Calculated properties

r2SCAN+rVV10 run on Ge₂Sb₂S₅ in P-3m1, (0001) facet, terminated by S over Ge finished: surface energy per unit area = 0.14 J/m2
r2SCAN meta-GGA run on Sc₄CO₃ in R-3m, (0001) facet finished: surface energy per unit area = 1.33 J/m2